Crystal, Symmetry, Theory, Result
Y₃SnN, Cmcm, r2SCAN, occupation n_2p per N atom 4.1; N 2p-band center vs. EF (occupied states) -3.73 eV
Fr₂RbTaTe₄, I-42m, r2SCAN+rVV10, occupation n_5p per Te atom 4.8; occupied Te 5p band center relative to the valence band maximum -1.17 eV
LaCuAgZn₃, P-6m2, r2SCAN, occupation n_4d per Ag atom 9.8; Ag 4d-band center vs. EF (occupied states) -5.42 eV; occupation n_3d per Zn atom 10; Zn 3d-band center vs. EF (occupied states) -7.38 eV
Ni₈Rh₂Ge, C2/m, r2SCAN, occupation n_3d per Ni atom 8.8; Ni 3d-band center vs. EF (occupied states) -2.18 eV; occupation n_4d per Rh atom 8.3; Rh 4d-band center vs. EF (occupied states) -3.16 eV; occupation n_4s per Ge atom 1.5; Ge 4s-band center vs. EF (occupied states) -10.05 eV
Y2Ti2GeSi, P4mm, r2SCAN, occupation n_4p per Ge atom 3.3; Ge 4p-band center vs. EF (occupied states) -2.33 eV; occupation n_3p per Si atom 3.3; Si 3p-band center vs. EF (occupied states) -2.33 eV
LiLa₂Ir₄Ge₃, P-4m2, r2SCAN, occupation n_5d per La atom 2.1; La 5d-band center vs. EF (occupied states) -3.04 eV; occupation n_4f per La atom 0.2; La 4f-band center vs. EF (occupied states) -2.08 eV; occupation n_5d per Ir atom 8.1; Ir 5d-band center vs. EF (occupied states) -2.82 eV
CdPu₄O₁₂, C2/m, r2SCAN+U, occupation n_4d per Cd atom 9.9; occupied Cd 4d band center relative to the valence band maximum -7.40 eV; occupation n_6d per Pu atom 1.5; occupied Pu 6d band center relative to the valence band maximum -4.13 eV; occupation n_5f per Pu atom 4.8; occupied Pu 5f band center relative to the valence band maximum -2.25 eV
InRhSbO₆, P-31c, r2SCAN, occupation n_5s per In atom 0.5; In 5s-band center vs. EF (occupied states) -6.10 eV; occupation n_5p per In atom 0.7; In 5p-band center vs. EF (occupied states) -4.62 eV; occupation n_4d per Rh atom 6.9; Rh 4d-band center vs. EF (occupied states) -3.09 eV
ScRu₆Ga₅, Cmmm, r2SCAN, occupation n_3d per Sc atom 1.8; Sc 3d-band center vs. EF (occupied states) -2.25 eV; occupation n_4d per Ru atom 7.5; Ru 4d-band center vs. EF (occupied states) -2.04 eV; occupation n_4s per Ga atom 1.0; Ga 4s-band center vs. EF (occupied states) -7.26 eV
Pd₂AgBi, P4/mmm, r2SCAN, occupation n_6p per Bi atom 3.1; Bi 6p-band center vs. EF (occupied states) -3.97 eV
Ba₂Au₃GaAl₄, P-4m2, r2SCAN, occupation n_5p per Ba atom 5.9; Ba 5p-band center vs. EF (occupied states) -13.26 eV; occupation n_5d per Au atom 9.6; Au 5d-band center vs. EF (occupied states) -5.13 eV; occupation n_4s per Ga atom 1.2; Ga 4s-band center vs. EF (occupied states) -6.21 eV
RhPd3In4, P4/mmm, r2SCAN, occupation n_4d per Rh atom 8.5; Rh 4d-band center vs. EF (occupied states) -2.49 eV; occupation n_4d per Pd atom 9.4; Pd 4d-band center vs. EF (occupied states) -3.38 eV; occupation n_5s per In atom 1.0; In 5s-band center vs. EF (occupied states) -6.92 eV
ScOBr, Pmmn, r2SCAN+rVV10, occupation n_3d per Sc atom 1.2; occupied Sc 3d band center relative to the valence band maximum -2.92 eV; occupation n_2p per O atom 5.0; occupied O 2p band center relative to the valence band maximum -3.11 eV; occupation n_4p per Br atom 5.4; occupied Br 4p band center relative to the valence band maximum -1.27 eV
samarium ditelluride (SmTe₂), P4/nmm, r2SCAN+rVV10, occupation n_5d per Sm atom 2.0; occupation n_5s per Te atom 1.8; Te 5s-band center vs. EF (occupied states) -11.61 eV; occupation n_5p per Te atom 4.4; Te 5p-band center vs. EF (occupied states) -3.27 eV
Ho2Mn12P7, P-6, r2SCAN, occupation n_5d per Ho atom 2.5; Ho 5d-band center vs. EF (occupied states) -3.42 eV; occupation n_3d per Mn atom 5.8; Mn 3d-band center vs. EF (occupied states) -2.76 eV; occupation n_3p per P atom 4.0; P 3p-band center vs. EF (occupied states) -4.81 eV
K5V3F14, Cccm, r2SCAN+U, occupation n_3p per K atom 6.0; occupied K 3p band center relative to the valence band maximum -12.63 eV; occupation n_3d per V atom 2.9; occupied V 3d band center relative to the valence band maximum -2.44 eV; occupation n_2p per F atom 5.7; occupied F 2p band center relative to the valence band maximum -4.69 eV
TaRuP, Pnma, r2SCAN, occupation n_5d per Ta atom 4.1; Ta 5d-band center vs. EF (occupied states) -3.37 eV; occupation n_4d per Ru atom 7.3; Ru 4d-band center vs. EF (occupied states) -3.33 eV; occupation n_3p per P atom 3.5; P 3p-band center vs. EF (occupied states) -5.93 eV
BaIn₂Ge₂, I4/mmm, r2SCAN, occupation n_5p per Ba atom 6.0; Ba 5p-band center vs. EF (occupied states) -14.23 eV; occupation n_5s per In atom 1.1; In 5s-band center vs. EF (occupied states) -6.10 eV; occupation n_5p per In atom 2.2; In 5p-band center vs. EF (occupied states) -3.66 eV
Sr₆Bi₃As, P2₁/c, r2SCAN+rVV10, occupation n_4p per As atom 5.0; occupied As 4p band center relative to the valence band maximum -1.29 eV
ScTiSi, P-62m, r2SCAN, occupation n_3d per Sc atom 1.9; Sc 3d-band center vs. EF (occupied states) -1.47 eV; occupation n_3d per Ti atom 2.9; Ti 3d-band center vs. EF (occupied states) -1.33 eV; occupation n_3p per Si atom 3.4; Si 3p-band center vs. EF (occupied states) -2.53 eV
C₄H₇Al₃FN₂O₁₂P₃, P-1, r2SCAN+rVV10, occupation n_3p per Al atom 0.7; occupied Al 3p band center relative to the valence band maximum -4.86 eV; occupation n_2p per C atom 2.8; occupied C 2p band center relative to the valence band maximum -4.61 eV; occupation n_3p per P atom 1.1; occupied P 3p band center relative to the valence band maximum -5.43 eV
Mg₂TiSn, P4/mmm, r2SCAN, occupation n_3d per Ti atom 3.2; Ti 3d-band center vs. EF (occupied states) -1.40 eV; occupation n_5s per Sn atom 1.6; Sn 5s-band center vs. EF (occupied states) -8.00 eV; occupation n_5p per Sn atom 3.9; Sn 5p-band center vs. EF (occupied states) -3.02 eV
SrCe₂Se₂F₄, I4/mmm, r2SCAN, occupation n_2p per F atom 5.6; occupied F 2p band center relative to the valence band maximum -6.40 eV
Ag5Au5Ga2, C2/m, r2SCAN, occupation n_4d per Ag atom 9.9; Ag 4d-band center vs. EF (occupied states) -4.69 eV; occupation n_5d per Au atom 9.7; Au 5d-band center vs. EF (occupied states) -4.74 eV; occupation n_4s per Ga atom 1.4; Ga 4s-band center vs. EF (occupied states) -6.73 eV
CaYRhPt, F-43m, r2SCAN, occupation n_4d per Y atom 2.1; Y 4d-band center vs. EF (occupied states) -2.61 eV; occupation n_4d per Rh atom 8.7; Rh 4d-band center vs. EF (occupied states) -1.87 eV; occupation n_5d per Pt atom 9.2; Pt 5d-band center vs. EF (occupied states) -3.34 eV
Rh3Ir, I4/mmm, r2SCAN, occupation n_4d per Rh atom 8.1; Rh 4d-band center vs. EF (occupied states) -3.24 eV; occupation n_5d per Ir atom 7.8; Ir 5d-band center vs. EF (occupied states) -3.61 eV
Hf₂GaN, R-3m, r2SCAN, occupation n_5d per Hf atom 2.8; Hf 5d-band center vs. EF (occupied states) -3.45 eV; occupation n_4s per Ga atom 1.1; Ga 4s-band center vs. EF (occupied states) -6.85 eV; occupation n_4p per Ga atom 2.2; Ga 4p-band center vs. EF (occupied states) -3.16 eV
BaZnS₂, Pnma, r2SCAN+rVV10, occupation n_5p per Ba atom 6.0; occupied Ba 5p band center relative to the valence band maximum -12.12 eV; occupation n_3d per Zn atom 10; occupied Zn 3d band center relative to the valence band maximum -6.36 eV; occupation n_3p per S atom 5.4; occupied S 3p band center relative to the valence band maximum -1.94 eV
La₂YCu₉, R-3m, r2SCAN, occupation n_5d per La atom 2.7; La 5d-band center vs. EF (occupied states) -2.43 eV; occupation n_4f per La atom 0.2; La 4f-band center vs. EF (occupied states) -1.93 eV; occupation n_4d per Y atom 2.1; Y 4d-band center vs. EF (occupied states) -2.61 eV
Y8AuGe5, I-4, r2SCAN, occupation n_4d per Y atom 2.0; Y 4d-band center vs. EF (occupied states) -2.07 eV; occupation n_5d per Au atom 9.5; Au 5d-band center vs. EF (occupied states) -5.13 eV; occupation n_4s per Ge atom 1.4; Ge 4s-band center vs. EF (occupied states) -8.20 eV
barium gadolinium fluoride (BaGdF₅), C2/c, r2SCAN, occupation n_2p per F atom 5.7; occupied F 2p band center relative to the valence band maximum -1.43 eV
Mg₂AgAuAs₂, Pm, r2SCAN, occupation n_4d per Ag atom 9.8; Ag 4d-band center vs. EF (occupied states) -6.21 eV; occupation n_5d per Au atom 9.6; Au 5d-band center vs. EF (occupied states) -5.92 eV; occupation n_4s per As atom 1.8; As 4s-band center vs. EF (occupied states) -11.62 eV